Si2ON2 (space group Cmc2_1, no. 36), Na replacing Si
functional: r2SCAN with HSE06 band edges
spectral width of the emission at T = 300 K (e⁻ capture, initial q = -2): 0.75 eV